DFT results

compound	functional	remark	refractive index at a wavelength of 1550 nm
amorphous Sb60Ge6Se34	r²SCAN with HSE06's shift	a learned potential made the glass	5.040
non-crystalline Sn₀.₁₄Ge₀.₂₃Te₀.₃₂Se₀.₃₁	r²SCAN with HSE06's shift	a learned potential made the glass	3.808
non-crystalline Ge₀.₃₅Te₀.₃₁Se₀.₃₄	r²SCAN with HSE06's shift	a learned potential made the glass	3.496
non-crystalline Si₀.₂₂Te₀.₇₈	r²SCAN with HSE06's shift	a learned potential made the glass	3.463